| Crystal | Space group | Method | Result |
|---|---|---|---|
| LiFeCrOsO6 | R3 | DFT (r2SCAN) | crystallographic density D_x 6.55 g/cm^3; energy of cohesion 5.24 eV atom⁻¹ |
| NaBeAs | P63/mmc | r²SCAN+rVV10, averaged at 300 K | ⟨m_h*⟩ 0.507 m0 |